First-principles data

crystal & space group & functional & remark & magnetic moment per formula unit [μB] \\
\hline
wurtzite-derived Mg$_2$SbN$_3$ & - & HSEsol & - & 0.00 \\
Cr2Co5Ni & I4/mmm & HSE & another spin order may be lower & 17.34 \\
Sr3P2 & I-42d & r2SCAN+rVV10 & - & 0.00 \\
CsKAlF5 & Pmmm & r²SCAN & - & 0.00 \\
Cs2Sc(HPO3)2F & P-3m1 & r²SCAN & - & 0.00 \\
Fe$_6$ZnHgCa$_8$Si$_{16}$O$_{48}$ & C2 & r2SCAN+U & the magnetic order is undecided & 8.0 \\
BiMnWO6 & Cc & r2SCAN+U & - & 4.00 \\
UK$_2$RbBr$_6$ & R3 & r2SCAN+U & - & 3.0 \\
chromium dinitride & P6$_3$/mmc & r2SCANh & - & 0.00 \\
CrTi$_2$Sr$_3$O$_9$ & Cmmm & r²SCAN & another spin order may be lower & 2.01 \\
Ir$_2$Rh$_3$Sr$_2$B$_4$ & Fddd & r²SCAN & - & 0.00 \\
W$_3$B$_2$ & P4/mbm & r²SCAN & - & 0.00 \\